- K$_{2}$RbTeF (P4/mmm, No. 123): r²SCAN+rVV10 electron DOS effective mass 0.30 mₑ, effective conduction band density of states (300 K) 4.2e+18 cm⁻³, spacing of the two lowest CBs 0.52 eV, hole effective mass 1.2 mₑ, m$_{h}$* (DOS) 2.3 mₑ, effective valence band density of states (300 K) 9e+19 cm⁻³
- Ga$_{2}$Zn$_{3}$O$_{6}$ (R3m, No. 160): r²SCAN+rVV10 calculated direct band gap 1.506 eV
- PaCu$_{3}$Rb$_{2}$Cl$_{12}$ (C2/m, No. 12): r²SCAN+U+rVV10 3d-projected local density of states at the Fermi level per eV per copper atom 0.24, 6d-projected local density of states at the Fermi level per eV per protactinium atom 0.001, 5f-projected local density of states at the Fermi level per eV per protactinium atom 0.034, 3p-projected local density of states at the Fermi level per eV per chlorine atom 0.044
- AuFe$_{2}$Zr$_{6}$ (Immm, No. 71): DFT (r2SCAN) nearest-neighbour Fe–Fe distance 2.42 Å, nearest-neighbour bond length d(Zr–Fe) 2.58 Å, nearest-neighbour bond length d(Zr–Au) 2.88 Å
- Ga$_{6}$Mg$_{2}$Y (P6/mmm, No. 191): DFT (r2SCAN) (remark: metallic, and in good metals electrons carry most of the heat) Pugh's ratio B/G 2.70, P-wave velocity V$_{P}$ 4.14 km/s, shear wave velocity 2.06 km/s, mean sound speed 2.32 km/s, Debye temperature 259 K, minimum lattice thermal conductivity κ$_{min}$ 0.65 W m⁻¹ K⁻¹
- SrHfV2WO11 (Cc): DFT (r2SCAN) atomic volume 14.9 Å3/atom
- ZnAuSr$_{2}$N (P2$_{1}$/m, No. 11): DFT (r2SCAN) λ at the reflectance dip 410 nm, R at the reflectance dip 27 %
- Au$_{4}$Ag (C2/m, No. 12): DFT (r2SCAN) elastic stiffness constant C$_{11}$ 189 GPa, elastic stiffness constant C$_{12}$ 113 GPa, elastic stiffness constant C$_{13}$ 126 GPa, elastic stiffness constant C$_{22}$ 183 GPa, elastic stiffness constant C$_{23}$ 129 GPa, elastic stiffness constant C$_{33}$ 176 GPa
- HgBa$_{2}$ (I4/mmm, No. 139): optB86b-vdW ρ$_{calc}$ 6.11 g/cm^3, decomposition energy (negative if stable) -8 meV/atom, D(E$_{F}$) 1.07 per eV per atom
- SnGa$_{2}$Mn$_{2}$ (C2/m, No. 12): DFT (r2SCAN) magnitude of e²qQ/h at the Ga site 40.9 MHz, highest zero-field quadrupole resonance frequency of the Ga nuclei 20.5 MHz, main component V$_{zz}$ of the EFG tensor at Sn 21.8 ×10²¹ V/m², Sn quadrupolar asymmetry parameter η$_{Q}$ 0.19
- Ba2CaFeO6 (Fm-3m), (110) surface, 8.7 Å film: PBEsol+DMFT largest long-lived d-shell local moment in the paramagnetic state 2.837 Bohr magnetons, maximum instantaneous local moment of a d shell 3.110 Bohr magnetons
- Ag$_{4}$Mg$_{2}$ScLa (R-3m, No. 166): DFT (r2SCAN) mean Bader charge on lanthanum atoms 1.45 e, mean Bader charge on scandium atoms 1.53 e, mean Bader charge on magnesium atoms 1.44 e, mean Bader charge on silver atoms -1.47 e